Simulation summary

Task: estimate the r²SCAN+rVV10 result for tetragonal TaSiSe [P4/nmm].
Answer: single-layer strain on separation from the parent crystal 0.0 %, repeat distance per layer in the bulk 9.52 Å and minimum interlayer atom–atom distance 3.89 Å